Simulation summary

compound	symmetry	theory	volume of the conventional unit cell [Å³]	number of formula units Z
ZrC (zirconium carbide)	P6/mmm, #191	DFT (LDA)	78.39	3